Computed values

Task: estimate the r2SCAN result for Pt7Sb (Fm-3m, #225).
Answer: total magnetic moment 0.00 μB per formula unit

Task: estimate the r2SCAN result for NiPtZn3Si (F-43m, #216).
Answer: total magnetic moment 0.00 μB per formula unit

Task: estimate the PBEsol result for KNaFeF4 (I4mm, #107).
Answer: total magnetic moment 0.00 μB per formula unit

Q: What does r2SCAN+rVV10 give for Ag2HgSnTe2Se2 (P1, #1)?
A: The total magnetic moment is 0.00 μB per formula unit.

Q: What does r2SCAN+U give for BaSr6Bi3Fe3O16 (I4mm, #107)?
A: The total magnetic moment is 0.00 μB per formula unit.

Task: estimate the r2SCAN result for WNi2Ir2 (C2/m, #12).
Answer: total magnetic moment 0.72 μB per formula unit

Task: estimate the r2SCAN+rVV10 result for Bi2SnTe4 (R-3m, #166).
Answer: total magnetic moment 0.00 μB per formula unit

Q: What does PBEsol give for FePt2Ni (P4/mmm, #123)?
A: The total magnetic moment is 4.65 μB per formula unit.

Q: What does r2SCAN+rVV10 give for Ta2Te (P4/nmm)?
A: The total magnetic moment is 0.00 μB per formula unit.

Q: What does r2SCAN give for CeTh2C6 (C2/c) (remark: the magnetic order is undecided)?
A: The total magnetic moment is 0.55 μB per formula unit.

Q: What does r2SCAN+rVV10 give for Tl2GeTe3 (P21/c, #14)?
A: The total magnetic moment is 0.00 μB per formula unit.

Q: What does r2SCAN give for CaNi2Zn3 (P6/mmm, #191)?
A: The total magnetic moment is 0.00 μB per formula unit.

Q: What does r2SCAN0 give for RuO2 (Pa-3) (remark: in its own antiferromagnetic order)?
A: The total magnetic moment is 0.00 μB per formula unit.

Task: estimate the v2-sregTM result for CoPt2Cu4 (P1, #1) (remark: another spin order may be lower).
Answer: total magnetic moment 2.15 μB per formula unit

Task: estimate the SOGGA result for Heusler ScCo2Sn (remark: other calculations of this phase find no net moment).
Answer: total magnetic moment 1.05 μB per formula unit

Q: What does r2SCAN give for FrAu (Pm-3m)?
A: The total magnetic moment is 0.00 μB per formula unit.

Q: What does r2SCAN+rVV10 give for Cs3Pd4PbSn (Cm, #8) (remark: the magnetic order is undecided)?
A: The total magnetic moment is 0.61 μB per formula unit.

Q: What does r2SCAN give for Ce2O2S (P-3m1)?
A: The total magnetic moment is 2.00 μB per formula unit.

Task: estimate the r2SCAN+SOC result for CoAuNi (I4mm, #107) (remark: another spin order may be lower).
Answer: total magnetic moment 2.61 μB per formula unit

Q: What does r2SCAN give for Mn5Fe5Ga2 (C2/m, #12)?
A: The total magnetic moment is 22.35 μB per formula unit.

Task: estimate the LDA result for 1T-MnTe2.
Answer: total magnetic moment 2.20 μB per formula unit

Q: What does r2SCAN give for ZnPd3O6 (Cmmm, #65)?
A: The total magnetic moment is 0.00 μB per formula unit.

Q: What does HSE06 give for Na2S5 (Pnma, #62)?
A: The total magnetic moment is 0.00 μB per formula unit.

Task: estimate the AM05 result for Mn5FeSn2 (Amm2, #38) (remark: another spin order may be lower).
Answer: total magnetic moment 9.74 μB per formula unit

Q: What does LDA give for Ti3VO8 (Cm) (remark: another spin order may be lower)?
A: The total magnetic moment is 1.00 μB per formula unit.

Q: What does r2SCAN give for LaIr2Ge2 (P4/nmm, #129)?
A: The total magnetic moment is 0.00 μB per formula unit.

Q: What does r2SCAN give for Np2PH2Te (P-3m1, #164)?
A: The total magnetic moment is 0.00 μB per formula unit.

Q: What does r2SCAN give for LaIr2B (Cmcm)?
A: The total magnetic moment is 0.00 μB per formula unit.

Task: estimate the r2SCAN result for BaMn4FeGe3 (P4/mmm, #123) (remark: the magnetic order is undecided).
Answer: total magnetic moment 0.00 μB per formula unit

Task: estimate the r2SCAN result for Pd4BiSb12 (Im-3, #204).
Answer: total magnetic moment 0.00 μB per formula unit

Q: What does r2SCAN give for LaCeTiO5 (P21/m, #11) (remark: the magnetic order is undecided)?
A: The total magnetic moment is 1.00 μB per formula unit.

Q: What does r2SCAN+rVV10 give for CdSnP2 chalcopyrite?
A: The total magnetic moment is 0.00 μB per formula unit.